r2SCAN+rVV10 predicts that Fm-3m Ir(110) on P63/mmc Pt2Si3(0001) has an interfacial work of separation of 5.01 J/m², a d_min (film–substrate) of 2.33 Å and a Φ(film) − Φ(substrate) of 0.88 eV.
r2SCAN+rVV10 predicts that a TaAs2 (10-1) (C2/m)/TiSb2 (101) (I4/mcm) junction has an interfacial work of separation of 1.56 J/m², a d_min (film–substrate) of 2.52 Å and a Φ(film) − Φ(substrate) of 0.611 eV.
r2SCAN+rVV10 gives W(110) on C-ended Ti3AlC(111) (antiperovskite structure) an interfacial work of separation of 5.66 J/m², an effective work of adhesion min(W_sep, 2γ_metal) of 5.66 J/m², a wetting angle θ of 63.4 degrees and a vertical distance across the interface of 1.24 Å.
r2SCAN+rVV10 gives Pm-3m ScAl3(100) on Pm-3m PdCu3(100) an interfacial work of separation of 3.95 J/m², a d_min (film–substrate) of 2.45 Å and a Φ(film) − Φ(substrate) of -0.524 eV.
r2SCAN+rVV10 gives Pnma TiSi(001) on P-4m2 HgCdTe2(100) [zincblende (110)] (remark: this method failed a lab check: work of separation) an interfacial work of separation of 1.39 J/m².
r2SCAN+rVV10 gives Ir (001) in contact with Nb2O5 (110) (remark: this method failed a lab check: a work of adhesion's change between two substrates) an interfacial work of separation of 1.39 J/m², an effective work of adhesion min(W_sep, 2γ_metal) of 1.39 J/m² and a wetting angle θ of 128 degrees.
r2SCAN+rVV10 gives P-1 In4Sn3O12(001) on Pnma BaCu2Se2(001) an interfacial work of separation of 1.30 J/m² and a d_min (film–substrate) of 2.54 Å.
r2SCAN+rVV10 gives a CaAg (001) (Cmcm)/Si3N4 (10-10) (P63/m) junction (remark: this method failed a lab check: work of separation) an interfacial work of separation of 2.36 J/m².
r2SCAN+rVV10 gives Pm-3m Ti3InN(100) on Cmcm CaTi2O4(001), fit 2 an interfacial work of separation of 2.63 J/m², a d_min (film–substrate) of 1.92 Å and a Φ(film) − Φ(substrate) of 0.832 eV.
r2SCAN+rVV10 gives Pm-3m MgPd(100) on Fm-3m Al(100) an interfacial work of separation of 3.48 J/m², a d_min (film–substrate) of 2.37 Å and a Φ(film) − Φ(substrate) of 0.209 eV.
r2SCAN+rVV10 predicts that Fm-3m Cu(100) on Pm-3m CsPbBr3(100) (remark: this method failed a lab check: work of separation) has an interfacial work of separation of 0.747 J/m².
r2SCAN+rVV10 predicts that a Sr2NI (10-11) (R-3m)/MgGeP2 (110) (I-42d) junction has an interfacial work of separation of 0.62 J/m², a d_min (film–substrate) of 1.94 Å and a dipole-induced potential shift at the interface of -0.93 eV.